First-principles data

1. Al5In2As7 in I-4m2: PET-OMat-S+D3(BJ) (machine-learned potential) V/N 24.3 Å3/atom
2. Hg3CoTi4 in P4/mmm: PET-OMat-S (machine-learned potential) (remark: doubtful: it relaxed to a cell whose proportions differ from the given one's by over 8%) V/N 17.4 Å3/atom
3. PdCuF5 in C2/c: r2SCAN+rVV10 V/N 12.3 Å3/atom
4. Ni3AlO6 in P21/m: r2SCAN V/N 9.6 Å3/atom
5. GaIn5As2Sb4 in C2: GAM V/N 34.7 Å3/atom
6. ZnHgMgSe3 in P3m1: r2SCAN+D4 V/N 25.8 Å3/atom
7. Ba2Pt2Pd2P3 in I-4m2: HSE12s V/N 20.1 Å3/atom
8. SnPtSe4 in P2/m: r2SCAN+rVV10 V/N 23.8 Å3/atom